Simulation summary

| Compound | Space group | Theory | Remark | Result |
|---|---|---|---|---|
| fcc titanium | - | AM05 | - | volume of the unit cell (4 atoms) 66.62 Å³; volume per atom 16.65 Å³ |
| scandium(III) phosphate (ScPO4) | I41/a | r²SCAN | - | unit cell volume (Z = 4) 229.9 Å³; volume per atom 9.580 Å³ |
| Mg30MnFeO32 | Pmmm | r2SCAN+U | - | unit-cell volume 601.0 Å³; number of atoms in the cell 64; volume per atom 9.390 Å³ |
| B4AsN3 | P-43m | vdW-DF3-opt2 | - | volume of the conventional unit cell (Z = 1) 62.32 Å³; volume per atom 7.790 Å³ |
| C24H56BiI9N4 | P-1 | HSE | doubtful: the cell may not be fully relaxed | unit cell volume 1304 Å³; number of formula units Z 1 |
| C15 yttrium dialuminide | - | GGA-PBE | - | conventional cell volume (24 atoms) 487.0 Å³; volume per atom 20.29 Å³ |
| Ti8N7 | P-1 | r²SCAN | - | unit cell volume (15 atoms) 151.2 Å³ |
| AgCoF5 | C2/m | r2SCAN+U | - | unit cell volume 198.2 Å³; number of formula units Z 2; volume per atom 14.16 Å³ |
| Ti4IrNi3 | P4/mmm | GGA-PBE | - | unit cell volume (8 atoms) 112.1 Å³; volume per atom 14.01 Å³ |
| Fe7Ni | Im-3m | r²SCAN | - | cell volume V (16 atoms) 184.8 Å³ |
| Tl5Se2Cl | P4/ncc | r2SCAN+rVV10 | - | unit cell volume (Z = 4) 937.6 Å³ |
| TaNbAg3 | Cmcm | HSE12s | - | conventional cell volume 349.2 Å³; number of atoms in the cell 20 |
| FePt2Ni | C2/m | HISS | doubtful: it relaxed to a cell whose proportions differ from the given one's by over 8% | unit-cell volume (Z = 2) 112.8 Å³; volume per atom 14.10 Å³ |
| CaCuOCl | Cmcm | r²SCAN | - | cell volume V (16 atoms) 316.5 Å³ |
| WRu2Ir | P4/mmm | BEEF-vdW | - | unit-cell volume 58.30 Å³; number of formula units Z 1 |
| InBNP | P3m1 | r²SCAN | - | cell volume V (Z = 1) 55.54 Å³ |
| Ta2Al | I4/mmm | GGA-PBEsol | - | conventional cell volume (6 atoms) 102.2 Å³ |
| WSnS3Te | Imm2 | r²SCAN | - | unit cell volume (24 atoms) 645.3 Å³ |
| LaHCl2 | R3m | SevenNet-l3i5+D3(BJ) (machine-learned potential) | - | unit cell volume (hexagonal axes) 265.3 Å³; number of atoms in the cell 12 |
| Cs3ZnCl5 | I4/mcm | SevenNet-l3i5 (machine-learned potential) | - | unit cell volume 1312 Å³; number of atoms in the cell 36 |
| Co2CuAg | P3m1 | EAM (force field) | - | cell volume V 52.16 Å³; number of atoms in the cell 4 |
| Ga2PAs | R3m | GFN1-xTB (tight binding) | - | cell volume (hexagonal axes, 24 atoms) 556.7 Å³ |
| La2MgAu4Ge3 | P-4m2 | r²SCAN | - | unit cell volume 212.6 Å³; number of formula units Z 1; volume per atom 21.26 Å³ |
| AgAu3Se2 | R-3m | GGA-PBEsol | - | volume of the unit cell (hexagonal axes) 355.6 Å³; number of atoms in the cell 18 |